Task: estimate the r2SCAN meta-GGA result for Sc4RhZn3 in P4/mmm.
Answer: imaginary part of the interband dielectric function at 0.5 eV 20, imaginary part of the interband dielectric function at 0.75 eV 12, imaginary part of the interband dielectric function at 1 eV 10, imaginary part of the interband dielectric function at 1.25 eV 16, imaginary part of the interband dielectric function at 1.5 eV 18 and imaginary part of the interband dielectric function at 2 eV 13

Task: estimate the r2SCAN meta-GGA result for rock-salt magnesium selenide.
Answer: volume per atom 20.5 Å³ per atom

Task: estimate the r2SCAN+U result for CrWO4 in Pc.
Answer: a-axis hole effective mass 1.2 m_e, hole mass along the b-axis 2.4 m_e and mh* along c 6.5 m_e

Task: estimate the SevenNet-0 (machine-learned potential) result for CrCo4 in I4/m.
Answer: c44 81.41 GPa, Poisson's ratio from the Hill-averaged bulk and shear moduli 0.342, longitudinal sound speed in the polycrystalline material 4.777 km s⁻¹, transverse elastic wave velocity in the polycrystal 2.344 km s⁻¹ and θD from elastic constants 357.3 K

Q: What does r2SCAN meta-GGA give for Mg3In2Sn6 in P-1?
A: The ωp is 5.83 eV, the rms electron group velocity at EF is 8.79 ×10⁵ m/s, the interconnect figure of merit ρλ is 13.5 ×10⁻¹⁶ Ω m², the lowest plasma frequency ωp is 5.07 eV, the maximum plasma frequency is 6.38 eV and the ρλ along the most favorable axis is 11.6 ×10⁻¹⁶ Ω m².

Q: What does r2SCAN with HSE06 band edges give for an oxygen vacancy defect (v_O) in double perovskite strontium magnesium tungstate in I4/m (Wyckoff position 8h (0.22, 0.29, 0)) (remark: further charges may be stable)?
A: The ZPL position for hole capture by a center of charge +1 is 3.46 eV, the structural relaxation energy after a defect of charge +1 captures a hole is 1.28 eV, the ⟨ħω⟩ (h⁺ capture, initial q = +1) is 56 meV, the Huang–Rhys factor (lower bound) for hole capture in the +1 charge state is 22.9, the classical energy barrier for hole capture by multiphonon emission at charge +1 is 0.93 eV and the PL band maximum ħω_max for radiative capture of a VBM hole in charge state +1 is 2.18 eV.

Q: What does r2SCAN+rVV10 give for C16H17N3O2 in P-1?
A: The effective electron mass at 11° to the [1−1−1] direction is 2.0 m_e, the effective electron mass at 18° to the [101] direction is 2.7 m_e and the effective electron mass at 13° to the [01−1] direction is 5.1 m_e.

Q: What does r2SCAN+U give for NbV3O4(PO4)4 in P4?
A: The rigidity modulus is 47 GPa and the Young's modulus is 107 GPa.

Q: What does r2SCAN shifted to the HSE06 gap give for Na4CeNp3S8 in R-3m?
A: The long-wavelength refractive index is 2.45, the high-frequency relative permittivity is 5.99, the real part of the complex refractive index at 589 nm is 2.76, the birefringence in the long-wavelength limit is 0.418, the birefringence (λ = 589 nm) is 0.671 and the direct absorption onset at α = 1 μm⁻¹ is 1.58 eV.

Task: estimate the r2SCAN+U result for CsAlVF6 in Imma.
Answer: Cs 5p orbital occupancy per atom 6.0, Cs 5p-band center vs. VBM (occupied states) -9.55 eV, Al 3p orbital occupancy per atom 0.5, Al 3p-band center vs. VBM (occupied states) -8.73 eV, V 3d orbital occupancy per atom 3.4 and V 3d-band center vs. VBM (occupied states) -0.97 eV

Task: estimate the r2SCAN with HSE06 band edges result for a calcium-on-barium antisite (Ca_Ba) in barium calcium carbonate in P2_1/m.
Answer: number of unpaired spins in charge state +1 1, number of unpaired spins in charge state 0 0.00, number of unpaired spins in charge state -2 0.00 and number of unpaired spins in charge state -4 0.00

Q: What does HSE06 hybrid DFT give for NiV2Se5 in Cmcm?
A: The maximum magnitude of the atomic-sphere moment μ(V) is 1.40 μ_B, the maximum magnitude of the atomic-sphere moment μ(Ni) is 0.74 μ_B and the maximum magnitude of the atomic-sphere moment μ(Se) is 0.16 μ_B.

Task: estimate the r2SCAN+rVV10 result for ZrTiTe3 in Cmc21.
Answer: size of the spin moment per zirconium atom with spin-orbit interaction included 0.27 μ_B, size of the spin moment per titanium atom with spin-orbit interaction included 1.18 μ_B and net spin moment with SOC 1.95 μB per formula unit

Q: What does r2SCAN meta-GGA give for Hf2In2N in R-3m (under 4 GPa pressure)?
A: The lowest optical-branch frequency at the BZ center (negative for an imaginary mode) is 58.26 cm^-1.

Task: estimate the r2SCAN+rVV10 with HSE06 band edges result for an orthorhombic SiSe2(010)/cubic AlAs(110) stack.
Answer: valence-band edge of SiSe2 above that of AlAs -0.557 eV and conduction-band edge of SiSe2 above that of AlAs 0.120 eV

Q: What does r2SCAN + SOC give for electrons in LaPO4 in P21/c (remark: The electrons are so heavy that they may hop rather than move in bands, which the calculation assumes)?
A: The Seebeck coefficient (1e+18 cm⁻³ doping, 900 K) is -928 uV/K, the Seebeck coefficient (1e+19 cm⁻³ doping, 900 K) is -730 uV/K, the Seebeck coefficient (1e+20 cm⁻³ doping, 900 K) is -531 uV/K and the Seebeck coefficient (1e+21 cm⁻³ doping, 900 K) is -332 uV/K.